First-principles data

At the G0W0 from r2SCAN, with the vacuum from r2SCAN level, the (010) surface plane of AlYO₃ (space group Pnma, no. 62) (remark: about 0.3 eV less on a face of like energy) shows a G0W0 ionization potential of the most stable surface of 8.54 eV and a G0W0 electron affinity of the most stable surface of 0.17 eV.
At the band alignment in G0W0 (on r2SCAN's bands) level, the (010) surface plane of SrCaC₂O₆ (space group Pmc2₁, no. 26) (remark: a learned potential puts a cut that couldn't be used 0.13 J/m² lower) shows a G0W0 ionization potential of the most stable surface of 8.40 eV and a G0W0 electron affinity of the most stable surface of 0.02 eV.